DFT results

Electrons in Cd2V2O7 (C2/m) was studied in r2SCAN + spin-orbit coupling, where its Seebeck coefficient at 900 K (doping 1e+18 per cm³) equals -781 μV/K, its Seebeck coefficient at 900 K (doping 1e+19 per cm³) equals -582 μV/K, its Seebeck coefficient at 900 K (doping 1e+20 per cm³) equals -385 μV/K and its Seebeck coefficient at 900 K (doping 1e+21 per cm³) equals -193 μV/K. TaIrAu (Imm2) was studied in r²SCAN, where its states at the Fermi level per eV per atom of its element (Ta 5d) equals 0.71, its states at the Fermi level per eV per atom of its element (Ir 5d) equals 0.36 and its states at the Fermi level per eV per atom of its element (Au 5d) equals 0.069. Within HSE06, AgAsF6 (R-3) is found to have a calculated least direct gap of 4.49 eV and a calculated band gap with spin-orbit coupling of 4.39 eV. TiNi6In (P-6m2) was studied in r²SCAN, where its plasma frequency equals 2.38 eV, its rms Fermi velocity equals 1.94 ×10⁵ m/s, its resistivity times mean free path equals 19.1 ×10⁻¹⁶ Ω m², its lowest plasma frequency equals 1.98 eV, its highest plasma frequency equals 3.03 eV and its resistivity times mean free path along best axis equals 11.1 ×10⁻¹⁶ Ω m². La6UO12 (R-3) was studied in HSE06, where its calculated least direct gap equals 3.76 eV, its calculated band gap with spin-orbit coupling equals 3.61 eV and its calculated least direct gap with spin-orbit coupling equals 3.63 eV. SrMg2Sb2 (P-3m1) was studied in HSE06, where its calculated least direct gap equals 2.18 eV. Within r²SCAN, the Cd2SeTe(001)/TiGe2 interface is found to have an interface energy of 0.71 J/m². Within r2SCAN + spin-orbit coupling, Zn4In2O7 (P63/mmc) (remark: The undoped crystal's own electrons and holes change the coefficient by 10 μV/K or more up to 10¹⁸ per cm³ at 900 K, and the second set's often at heavier doping and lower temperature too. Those values hang on the gap, and on giving electrons and holes the same relaxation time. r2SCAN usually makes a gap too narrow) is found to have a undoped Seebeck coefficient (600 K) of -827 μV/K and a undoped Seebeck coefficient (900 K) of -536 μV/K. Rb2MnFeC6N6 (Fm-3m) (uniaxially strained by +1% along [111], zero transverse strain) was studied in GGA-PBEsol, where its magnetic moment equals 0.06 μB/atom. Within r²SCAN, CsRb2NbSe3Te (Cm) (+3% uniaxial strain along [010], other dimensions held) is found to have a lowest optical phonon at the zone centre (negative if imaginary) of 25.29 cm⁻¹. La2Pt5Ga3 (Ibam) was studied in r²SCAN, where its volume equals 19.6 Å³/atom. Within r2SCAN+rVV10, Ba2Pd4Bi3Sb (P-4m2) is found to have a volume of 25.6 Å³/atom.